## BiBF6 (P1)
r²SCAN results
unit cell volume (Z = 1): 105.4 Å³

## NiAs-type TiS
r²SCAN results
unit cell volume (Z = 2): 59.31 Å³

## In4CuAu (I422)
PET-OMat-S (machine-learned potential) results
volume of the unit cell: 261.8 Å³
number of formula units Z: 2

## BaSbO3 (R-3)
MACE-MPA-0+D3(BJ) (machine-learned potential) results
volume of the unit cell (hexagonal axes): 468.9 Å³
number of formula units Z: 6

## YBiIn2O6 (P-3m1)
SevenNet-l3i5 (machine-learned potential) results
unit cell volume (Z = 1): 151.7 Å³

## β-TeO2 (Pbca)
HSE06+D3 results
unit cell volume (24 atoms): 359.8 Å³
volume per atom: 14.99 Å³

## ZnCu3O4 (P-43n)
r²SCAN+U results
unit cell volume: 162.1 Å³
number of atoms in the cell: 16

## MoNb3C4 (I4/mmm)
PBEsol results
unit cell volume: 172.6 Å³
number of atoms in the cell: 16
volume per atom: 10.79 Å³

## C19H13ClF2N2O2 (P-1)
r²SCAN+rVV10 results
volume of the unit cell: 790.1 Å³
number of formula units Z: 2

## Ru2NbTa3 (C2/m)
MACE-MPA-0 (machine-learned potential) results
volume of the unit cell: 398.8 Å³
number of formula units Z: 4
volume per atom: 16.61 Å³

## Al3ZnSr (I4mm)
r²SCAN results
volume of the unit cell (Z = 2): 210.2 Å³

## ordered Hf0.5Zr0.5S1.5Te0.5 (P3m1)
HSE06+D3(BJ) results
conventional cell volume (6 atoms): 137.6 Å³
volume per atom: 22.93 Å³